Simulation summary

We ran r²SCAN on Au3In with Ga on 1 of 6 In sites and found that its relative formation volume ΔVf/V_elements is -6.19 %, its formation energy is -0.123 eV/atom and its energy above the convex hull of competing phases is 0.013 eV/atom.
We ran r²SCAN on Cu5Sn4 co-doped with Zn (7 of 15 Cu sites) and Al (6 of 12 Sn sites) (remark: it fails the test of stability) and found that its relative formation volume ΔVf/V_elements is 0.759 %, its formation energy is -0.0342 eV/atom and its energy above the convex hull of competing phases is 0.095 eV/atom.
When PdAl2:Sn (6 Sn_Al per 14 Al sites) is calculated with r²SCAN, the relative formation volume ΔVf/V_elements is 1.29 %, the formation energy is -0.550 eV/atom and the energy above the convex hull of competing phases is 0.087 eV/atom.
We ran r²SCAN on NiIn with Zn on 1 of 12 Ni sites and Al on 1 of 12 In sites and found that its relative formation volume ΔVf/V_elements is -6.29 %, its formation energy is -0.227 eV/atom and its energy above the convex hull of competing phases is 0.036 eV/atom.